{"compound": "ZrTiS6", "space_group": "Pm", "method": "r²SCAN+rVV10", "1D u_rms(Zr) at 0 K [Å]": 0.036, "1D u_rms(Ti) at 0 K [Å]": 0.043, "1D u_rms(S) at 0 K [Å]": 0.053}
{"compound": "ZrMnIr2", "space_group": "P4/mmm", "method": "DFT-r2SCAN", "ε_2^inter(0.5 eV)": 25, "ε_2^inter(0.75 eV)": 24, "ε_2^inter(1 eV)": 25, "ε_2^inter(1.25 eV)": 23, "ε_2^inter(1.5 eV)": 22, "ε_2^inter(2 eV)": 25}
{"compound": "K8Pb2O7(O2)", "space_group": "P1", "system": "(101) facet", "method": "DFT-r2SCAN", "remark": "may be polar", "specific surface energy [J/m²]": 0.45}
{"compound": "HfSnSe4", "space_group": "P2/m", "method": "r²SCAN+rVV10", "Pugh's ratio B/G": 1.76, "longitudinal wave speed c_L [km/s]": 2.98, "shear sound velocity [km/s]": 1.69, "mean acoustic wave velocity [km/s]": 1.88, "Debye temperature [K]": 189, "glass limit of κ_lat [W/(m K)]": 0.40}
{"compound": "Mn3IrRhSe8", "space_group": "Cm", "system": "at 4 GPa", "method": "HSEsol", "remark": "not the ground state; doubtful: this method may have relaxed the cell to another structure than the given one", "net magnetic moment μ [μB/atom]": 0.85}
{"compound": "Ge2Sb2Se5", "space_group": "P-3m1", "system": "electron transport", "method": "r²SCAN with spin–orbit coupling", "remark": "The undoped crystal's own electrons and holes change the coefficient by 10 μV/K or more up to 10²⁰ per cm³ at 300 K, up to 10²⁰ at 600 K and up to 10²¹ at 900 K, and the second set's often at heavier doping and lower temperature too. Those values hang on the overlap, and on giving electrons and holes the same relaxation time. r2SCAN can close a real gap. HSE06 gives these bands no gap", "peak τ-scaled power factor σS²/τ at 300 K [×10¹⁰ W/(m K² s)]": 7.6, "peak τ-scaled power factor σS²/τ at 600 K [×10¹⁰ W/(m K² s)]": 18, "peak τ-scaled power factor σS²/τ at 900 K [×10¹⁰ W/(m K² s)]": 23}
{"compound": "Ba3Pd9Sn2", "space_group": "Immm", "method": "DFT-r2SCAN", "intraband plasma frequency [eV]": 2.94, "Fermi velocity v_F (rms) [×10⁵ m/s]": 4.97, "ρλ [×10⁻¹⁶ Ω m²]": 30.7, "lowest plasma frequency ω_p [eV]": 1.39, "plasma frequency along the direction where it is highest [eV]": 3.88, "ρλ along the most favorable axis [×10⁻¹⁶ Ω m²]": 19.3}
{"compound": "Ba2VSe3F2", "space_group": "Pnma", "method": "DFT-r2SCAN", "n(F 2p) per atom summed over filled states": 5.7, "occupied F 2p band center relative to the valence band maximum [eV]": -4.66}
{"compound": "LaAgGa2", "space_group": "Cmcm", "method": "DFT-r2SCAN", "ε_2^inter(0.5 eV)": 70, "ε_2^inter(0.75 eV)": 38, "ε_2^inter(1 eV)": 28, "ε_2^inter(1.25 eV)": 29, "ε_2^inter(1.5 eV)": 29, "ε_2^inter(2 eV)": 25}
{"compound": "Cs2MgU2Te6", "space_group": "C2/m", "method": "r²SCAN+rVV10", "occupied Te 5s band center relative to the Fermi level [eV]": -10.63, "n(Te 5p) per atom summed over filled states": 4.6, "occupied Te 5p band center relative to the Fermi level [eV]": -2.12}
{"compound": "SrMnO3", "space_group": "P6_3mc", "method": "r²SCAN+U", "mean atoms-in-molecules (AIM) basin volume for Sr [Å³]": 16.9, "mean atoms-in-molecules (AIM) basin volume for Mn [Å³]": 6.5, "mean atoms-in-molecules (AIM) basin volume for O [Å³]": 13.2}
{"compound": "Tl2PtCl6", "space_group": "Fm-3m", "method": "r²SCAN+rVV10", "mean atoms-in-molecules (AIM) basin volume for Tl [Å³]": 28.9, "mean atoms-in-molecules (AIM) basin volume for Pt [Å³]": 14.0, "mean atoms-in-molecules (AIM) basin volume for Cl [Å³]": 26.0}
{"compound": "Mo6PtGa", "space_group": "Pm-3", "method": "DFT-r2SCAN", "first-neighbor distance r(Mo–Mo) [Å]": 2.43, "first-neighbor distance r(Mo–Ga) [Å]": 2.76, "first-neighbor distance r(Mo–Pt) [Å]": 2.79}
{"compound": "ErMnNi4", "space_group": "F-43m", "system": "dilute Sn solute", "method": "DFT-r2SCAN", "remark": "it replaces Mn", "enthalpy of solution at saturation [eV]": 0.37, "volume change [Å³ per solute atom]": 4.1}
{"compound": "Y3ScP4", "space_group": "P2/c", "method": "DFT-r2SCAN", "electric field gradient V_zz at Sc [×10²¹ V/m²]": -0.05, "asymmetry parameter η of the Sc EFG tensor": 0.02, "absolute value of eQV_zz/h at the scandium nucleus [MHz]": 0.249, "highest Sc NQR frequency [MHz]": 0.053}
{"compound": "Sr2Cu2CoO2Se2", "space_group": "I4/mmm", "system": "(100) surface, 3.9 Å film", "method": "DFT-r2SCAN", "DOS within ~0.2 eV of E_F [states/eV per atom]": 0.169, "spin polarization P close to the Fermi level [%]": -60.55, "highest spin magnetic moment among all atomic sites [μ_B]": 2.322}
{"compound": "Zr4NiCu3", "space_group": "P4/mmm", "method": "DFT-PBEsol", "atomic volume [Å3/atom]": 16.5}
{"compound": "SrNi6Sn6", "space_group": "Immm", "method": "DFT-r2SCAN", "atomic volume [Å3/atom]": 17.0}
{"compound": "Y2FeB", "space_group": "R3m", "method": "DFT-r2SCAN", "T_CW [K]": 314}
{"compound": "Pd4Se", "space_group": "P-42_1c", "system": "-3% biaxial strain in the (001) plane", "method": "DFT-r2SCAN", "strain component in the direction normal to (001) [%]": 5.070}
{"compound": "Mn2RhAuN", "space_group": "P4/mmm", "method": "DFT-r2SCAN", "electronic DOS at the Fermi energy [per eV per atom]": 0.40}
{"compound": "(21-30) ReB3 surface", "space_group": "P-6m2", "method": "DFT-PBEsol", "specific surface energy [J/m²]": 3.66}
{"compound": "GaPSeS3", "space_group": "P1", "system": "Se vacancy", "method": "r²SCAN with HSE06 band edges", "emission bandwidth at 300 K for hole capture by a center of charge -1 [eV]": 0.48}
{"compound": "GeSiAsP", "space_group": "P3m1", "method": "r²SCAN+rVV10", "m_h* (ab plane) [m_e]": 1.1, "hole effective mass along the c axis [m_e]": 0.14}